DFT results

When SrAl2P2 (strontium aluminum phosphide) (R-3m) (on the lattice of SrIn2P2) is calculated with PBEsol+D3(BJ), the lowest zone-center optical phonon frequency (negative if imaginary) is 107.8 1/cm.

We ran r²SCAN on AgZnInS3 (Cm) and found that its lowest zone-center optical phonon frequency (negative if imaginary) is 38.93 1/cm.

We ran N12 on Na2BaSrAs2 (sodium barium strontium arsenide) (P-4m2) and found that its lowest zone-center optical phonon frequency (negative if imaginary) is 54.01 1/cm.

When Rb2AcYSe4 (P2/m) is calculated with PBEsol, the lowest zone-center optical phonon frequency (negative if imaginary) is 52.77 1/cm, the mean electronic dielectric constant ε∞ is 5.340 and the isotropically averaged refractive index n(λ → ∞) is 2.311.